{"compound": "LiS", "space_group": "F-43m", "method": "LDA", "remark": "doubtful: it includes the strain energy of another functional's geometry", "relative energy E_rel (reference: P63/mmc structure) [meV per atom]": 704.0}